## GdAg₂₄InAl₆F₄₈ in P1
r2SCAN results
remark: the magnetic order is undecided
magnetic moment: 7.00 μB per formula unit

## Ag₂₃InBAs₇S₃₂ in Cm
HSE06 results
magnetic moment: 0.00 μB per formula unit

## elpasolite Rb₂NaCuF₆
PBEsol+U results
remark: other calculations of this phase find no net moment
magnetic moment: 2.0 μB per formula unit

## ThNi2Si2C in I4/mmm
r2SCAN results
magnetic moment: 0.00 μB per formula unit

## PdO₂ (palladium oxide) in P3̄m1
r²SCAN+rVV10 results
magnetic moment: 0.00 μB per formula unit

## Ni₃Se₈ (nickel selenide) in R3̄
r²SCAN+rVV10 results
remark: the magnetic order is undecided
magnetic moment: 0.94 μB per formula unit

## Sr₂NiWO₆ (strontium nickel tungsten oxide) in I4/m
r2SCAN results
magnetic moment: 0.00 μB per formula unit

## Sn₅Te₄ (tin telluride) in P3̄m1
r2SCAN results
magnetic moment: 0.00 μB per formula unit

## RbTaOF4 in C2
r²SCAN+rVV10 results
magnetic moment: 0.00 μB per formula unit

## orthorhombic GeS in Pnma
optB86b-vdW results
magnetic moment: 0.00 μB per formula unit

## Pt₂CrS₆ (platinum chromium sulfide) in C2/m
r²SCAN+rVV10 results
magnetic moment: 2.47 μB per formula unit

## FeAs (iron arsenide) in P6₃/mmc
r2SCAN results
remark: not the ground state
magnetic moment: 2.49 μB per formula unit